According to r²SCAN+rVV10 with HSE06 band edges, the rhodium(111) (Fm3̄m)/tungsten disulfide (0001) (P6₃/mmc) interface (remark: this method failed a lab check: a barrier's change between two metals on one substrate) has an n-type Schottky barrier of 0.747 eV and a p-type Schottky barrier of 0.757 eV. According to r²SCAN+rVV10 with HSE06 band edges, P21/c MoO2(10-1) on P-4m2 AlInP2(100) [zincblende (110)] (remark: this method failed a lab check: a barrier's change between two metals on one substrate) has an n-type Schottky barrier of 1.28 eV and a p-type Schottky barrier of 0.90 eV. According to r²SCAN+rVV10 with HSE06 band edges, the Pt₂B(101̄0) (P6₃/mmc)/magnesium oxide (100) (Fm3̄m) interface (remark: this method failed a lab check: a barrier's change between two metals on one substrate) has an n-type Schottky barrier of 3.51 eV and a p-type Schottky barrier of 3.18 eV. At the r²SCAN+rVV10 with HSE06 band edges level, the tungsten diboride (0001) (P6₃/mmc)/zirconium triselenide (001) (P2₁/m) interface (remark: this method failed a lab check: a barrier's change between two metals on one substrate) shows an n-type Schottky barrier of -0.11 eV and a p-type Schottky barrier of 1.06 eV.